Computed values

According to derived from diffusion Monte Carlo on cohesion (with LDA's fixed nodes) and from the RPA on formation and cohesion (on r2SCAN's orbitals), Ca₃Te₂O₆Br₂ in C2/m has a shortfall of the RPA's cohesive energy of 0.19 eV per atom. According to r²SCAN, Au₄NiMg₅ in P4/mmm (remark: metallic, and in good metals electrons carry most of the heat) has a bulk over shear modulus of 2.84, a longitudinal sound speed of 3.78 km/s, a transverse sound speed of 1.85 km/s, a mean sound speed of 2.08 km/s, a Debye temperature of 242 K and a minimum lattice thermal conductivity of 0.64 W/(m K). According to r2SCAN, from the optical spectrum, SnZr₂Y in Fm3̄m has a plasma energy of the free electrons of 3.31 eV. At the HSE level, InCd₂NaSe₄ in I4̄2m shows a formation energy of -0.84 eV per atom. According to r²SCAN, the (213̄1) face of hexagonal Pt₂Si has a surface energy of 1.54 J/m². At the HSE level, Cr substituting for Sn in Sn₂Al₂Ca₂O₉ in Pbcn shows a transition level above valence band (+2/+1) of 0.42 eV, a transition level below conduction band (+2/+1) of 4.41 eV, a transition level above valence band (+1/0) of 1.24 eV, a transition level below conduction band (+1/0) of 3.60 eV, a transition level above valence band (0/-1) of 2.49 eV and a transition level below conduction band (0/-1) of 2.35 eV. At the r2SCAN+U+rVV10 shifted to the HSE06 gap level, VSn₂NaCl₈ in P2/m shows a theoretical onset above band gap of 0.31 eV, an onset of direct absorption at 10 per μm of 3.57 eV, a direct absorption at 589 nm of 0.031 per μm and an efficiency of an ideal solar cell 0.5 μm thick by direct absorption of 12.2 %. According to r2SCAN+rVV10, InAuNa₂I₆ in R3 has a formation energy of -0.79 eV per atom. At the r²SCAN level, BiMg₃ in P6₃/mmc shows a resistivity times mean free path along worst axis of 16.1 ×10⁻¹⁶ Ω m². At the r²SCAN level, the (0001) face of NiCaAs in P6̄m2 (terminated by Ca over NiAs) shows a work function of 3.38 eV. According to r2SCAN with HSE06 band edges, a missing Y atom in ScY₃O₆ in R3̄ has a transition level above valence band (+1/0) of 1.08 eV, a transition level below conduction band (+1/0) of 5.14 eV, a transition level above valence band (-2/-3) of 2.07 eV and a transition level below conduction band (-2/-3) of 4.15 eV. According to r2SCAN+rVV10, Sr2GeSe2S2 in P21/m has a band centre from the valence band top (filled shells, S 3p) of -2.41 eV. According to r2SCAN+rVV10, double perovskite CuBiCs₂Cl₆ in Fm3̄m has a distance to the next valence band of 0.26 eV. At the r²SCAN level, Ni₃Li₅N₃ in P6̄2m (remark: the magnetic order is undecided) shows a largest atomic moment of 0.09 μB, a magnetisation of 0.03 T, a size of the spin polarisation at Fermi level of 2 % and a lead of parallel spins over the best other order of -3 meV per magnetic atom. According to r²SCAN, BaRbPO₄ in Pnma (at T = 300 K) has a lattice thermal conductivity (a) of 1.3 W/(m K), a lattice thermal conductivity (b) of 1.2 W/(m K) and a lattice thermal conductivity (c) of 1.0 W/(m K). According to r²SCAN, the (011̄2) face of Ti₇Zn₈YF₄₈ in R3̄ has a surface energy of 0.31 J/m². According to r²SCAN, MnCu₃Se₄ in I4̄2m has a mean on site force constant (Cu) of 84 N/m, a mean on site force constant (Mn) of 127 N/m and a mean on site force constant (Se) of 116 N/m. At the GGA-PBEsol level, PdFe₄Ti in F4̄3m (cell parameters taken from ZrFe₄Pd) (remark: doubtful) shows a lowest optical phonon at the zone centre (negative if imaginary) of 131.6 cm⁻¹. At the r²SCAN level, InZnF₄ in P1 (remark: signs depend on the cell's orientation) shows a Pockels coefficient (r63) of -0.27 pm/V, a Pockels coefficient (r42) of 0.21 pm/V, a Pockels coefficient (r31) of 0.19 pm/V, a Pockels coefficient (r22) of 0.19 pm/V, a Pockels coefficient (r23) of -0.14 pm/V and a Pockels coefficient (r51) of 0.09 pm/V. At the r2SCAN+U level, CoNiSrF₆ in P3̄1c shows an energy above hull of 21 meV/atom and a density of 4.17 g/cm³. At the r2SCAN and HSE06 level, Pd₂MnZn₂O₈ in C2/m shows a highest polar longitudinal frequency of 710 cm-1. According to PBEsol+DMFT at 600 K with a fixed double counting, paramagnetic, Fe6Ga5 in C2/m has a paramagnet's gap by DMFT of 0.0 eV, a largest instantaneous local moment along one axis by DMFT of 2.27 μB and a paramagnet's largest lasting local moment along one axis by DMFT of 1.75 μB. At the r²SCAN level, Zn₂AgMgLa₄ in R3̄m shows a states at the Fermi level per eV per atom of its element (La 5d) of 1.45, a states at the Fermi level per eV per atom of its element (La 4f) of 0.11, a states at the Fermi level per eV per atom of its element (Ag 4d) of 0.13 and a states at the Fermi level per eV per atom of its element (Zn 3d) of 0.017. According to r²SCAN, delafossite CoPtO₂ (under biaxial strain of +3% in the (101̄0) plane, other dimensions fixed) (remark: without LO-TO splitting) has a highest zone-center phonon frequency of 646 cm⁻¹. When unstrained CoPtO2 (delafossite, R-3m) is measured, the highest zone-centre phonon is 728 cm⁻¹ (A1g, highest of Raman-active modes only, Raman scattering). According to PET-OMAD-S (machine-learned potential), Sn substituting for Te in stannite ZnCu₂SiTe₄ in I4̄2m (site fraction 1/16) has a substitution energy of 1.42 eV. At the r²SCAN level, In6As5N in P31m (+1% biaxial strain in the (10-10) plane) shows a lowest optical phonon at the zone centre (negative if imaginary) of 46.97 cm⁻¹. At the r2SCAN with HSE06 band edges level, Cr substituting for Cu in CdCuAgSiSe₄ in I4̄ (remark: further charges may be stable) shows a transition level above valence band (+1/0) of 0.95 eV and a transition level below conduction band (+1/0) of 0.42 eV. According to r²SCAN, Ga₂Cu₃Sr in Cmcm has a reflectance (450 nm) of 48 %, a reflectance (550 nm) of 57 %, a reflectance (633 nm) of 66 % and a reflectance (650 nm) of 66 %. At the r²SCAN level, Sn₂CuMgSr in I4̄m2 shows a permittivity at 633 nm (ε1) of 4.4 and a permittivity at 633 nm (ε2) of 16. According to PET-OMat-S (machine-learned potential), CoZr₂As₄ in P4̄m2 has a lowest optical phonon at the zone centre (negative if imaginary) of 79.84 cm⁻¹. According to r²SCAN, Sn₂Ba₄F in I4/mmm has an interband ε2 (0.5 eV) of 11, an interband ε2 (0.75 eV) of 9.2, an interband ε2 (1 eV) of 3.2, an interband ε2 (1.25 eV) of 3.5, an interband ε2 (1.5 eV) of 10 and an interband ε2 (2 eV) of 9.4. At the r²SCAN level, Sn₂Y₄N in I4/mmm shows an elastic constant (C11) of 152 GPa, an elastic constant (C12) of 29.9 GPa, an elastic constant (C13) of 54.5 GPa, an elastic constant (C33) of 125 GPa, an elastic constant (C44) of 30.7 GPa and an elastic constant (C66) of 59.2 GPa.